rev-vdW-DF2 run on Mo₃ReS₅Te₃ (Pm) finished: mean distance from Te to its 3 nearest neighbours = 2.725 Å